{"formula": "La3Ga8", "sg": "Immm", "xc": "r2SCAN", "colour parameter L*": 80, "redness (a*)": 1, "CIELAB yellow-blue coordinate b*": 2, "chroma in the CIE L*a*b* colour space": 2}
{"formula": "Ag4CuAu3P4", "sg": "I-42m", "xc": "r2SCAN", "E_f [eV/atom]": 0.21}
{"formula": "zircon-type YbPO4", "xc": "r2SCAN", "E_above_hull [meV/atom]": 0.0, "cohesive energy per atom [eV/atom]": 5.88, "density [g/cc]": 6.40}
{"formula": "NaAg2Bi3Se6", "sg": "C2/m", "xc": "r²SCAN+rVV10", "E_f [eV/atom]": -0.50}
{"formula": "Ni8SiAs2", "sg": "C2/m", "xc": "r2SCAN", "volume-normalised absorption cross-section of a small spherical particle in water over 400–700 nm [μm²/μm³]": 19, "volume-normalised absorption cross-section of a small spherical particle in water over 700–1350 nm [μm²/μm³]": 5.0}
{"formula": "NbNi2Al", "sg": "P63/mmc", "case": "Cd substituting for Al, 1 in 8", "xc": "r2SCAN", "a-axis length [Å]": 4.045, "c-axis lattice parameter [Å]": 7.665, "mean dopant–neighbour distance over the 6 closest atoms [Å]": 2.518, "relative change in volume per atom [%]": 1.253}
{"formula": "Zr6Sn2O", "sg": "P4/mnc", "xc": "r2SCAN", "density of states at the Fermi level with spin-orbit coupling [per eV per atom]": 0.54}
{"formula": "Sr2Ga3Al4Si", "sg": "P-4m2", "xc": "r2SCAN", "electron occupation of the 3p subshell per silicon atom": 2.9, "band center ε_3p − EF of occupied Si states [eV]": -3.54}
{"formula": "BaGdF5", "sg": "C2/c", "xc": "r2SCAN", "magnetization [T]": 0.76}
{"formula": "cubic Nb3Te (110)/tetragonal AgInTe2 (110) stack", "xc": "r²SCAN+rVV10", "remark": "this method failed a lab check: work of separation", "W_sep [J/m2]": 2.69}
{"formula": "Zr6NiS2", "sg": "P-62m", "xc": "r2SCAN", "volume-normalised absorption cross-section of a small spherical particle in water over 400–700 nm [μm²/μm³]": 14, "volume-normalised absorption cross-section of a small spherical particle in water over 700–1350 nm [μm²/μm³]": 3.8}
{"formula": "cubic perovskite CsCdF3", "sg": "Pm-3m", "case": "(110) surface, ending in half a plane of F over CsCdF", "xc": "r2SCAN", "surface relaxation Δz of the outer F atoms (relative to the slab center, outward positive) [Å]": -0.28}
{"formula": "Y2Ge3", "sg": "Immm", "case": "neutral missing yttrium atom (V_Y), 25-atom cell, Y-rich", "xc": "r2SCAN", "remark": "doubtful: it includes the strain energy of another functional's geometry", "formation energy E_f [eV]": 3.98}
{"formula": "Ni2B", "sg": "P-62m", "xc": "PBEsol", "remark": "without LO-TO splitting", "highest Γ-point phonon frequency [cm^-1]": 569}
{"formula": "CsNCO", "sg": "R3m", "xc": "vdW-DF2", "E_f [eV/atom]": -1.20}
{"formula": "EuGaSn", "sg": "P63/mmc", "xc": "r2SCAN", "Eu-projected ⟨ωph⟩ [cm^-1]": 84, "Ga-projected ⟨ωph⟩ [cm^-1]": 141, "Sn-projected ⟨ωph⟩ [cm^-1]": 110}
{"formula": "inverse perovskite Sr3GeO", "sg": "Pnma", "xc": "r²SCAN and r²SCAN+rVV10", "total (electronic + ionic) dielectric constant": 26.1}
{"formula": "RuGa6", "sg": "Cmcm", "xc": "r2SCAN", "absorptive part of the interband relative permittivity at 0.5 eV": 52, "absorptive part of the interband relative permittivity at 0.75 eV": 49, "absorptive part of the interband relative permittivity at 1 eV": 45, "absorptive part of the interband relative permittivity at 1.25 eV": 39, "absorptive part of the interband relative permittivity at 1.5 eV": 42, "absorptive part of the interband relative permittivity at 2 eV": 41}
{"formula": "ordered Zr0.5Ti0.5Au3", "sg": "C2/m", "xc": "r2SCAN", "C11 [GPa]": 220, "C12 [GPa]": 144, "C13 [GPa]": 105, "C22 [GPa]": 195, "C23 [GPa]": 133, "C33 [GPa]": 231}
{"formula": "LaMg5Ga3", "sg": "Cmcm", "xc": "r2SCAN", "electron occupation of the 5d subshell per lanthanum atom": 2.1, "band center ε_5d − EF of occupied La states [eV]": -1.85, "electron occupation of the 4f subshell per lanthanum atom": 0.1, "band center ε_4f − EF of occupied La states [eV]": -1.00, "electron occupation of the 4s subshell per gallium atom": 1.5, "band center ε_4s − EF of occupied Ga states [eV]": -6.30}
{"formula": "Ca4TbO(BO3)3", "sg": "Cm", "xc": "r2SCAN", "remark": "signs depend on the cell's orientation", "piezoelectric modulus d31 [pC/N]": 2.7, "piezoelectric modulus d32 [pC/N]": 3.3, "piezoelectric modulus d33 [pC/N]": -3.7, "piezoelectric modulus d35 [pC/N]": -1.8}
{"formula": "TiNbNi", "sg": "Ima2", "xc": "r2SCAN", "absorptive part of the interband relative permittivity at 0.5 eV": 120, "absorptive part of the interband relative permittivity at 0.75 eV": 82, "absorptive part of the interband relative permittivity at 1 eV": 62, "absorptive part of the interband relative permittivity at 1.25 eV": 44, "absorptive part of the interband relative permittivity at 1.5 eV": 38, "absorptive part of the interband relative permittivity at 2 eV": 24}
{"formula": "chalcopyrite ZnSnN2", "case": "+1% biaxial strain in the (001) plane, other dimensions held", "xc": "r2SCAN", "calculated direct band gap [eV]": 0.329}
{"formula": "Ca6Ag5Ge", "sg": "Cmmm", "xc": "r2SCAN", "colour parameter L*": 84, "redness (a*)": 1, "CIELAB yellow-blue coordinate b*": 15, "chroma in the CIE L*a*b* colour space": 15}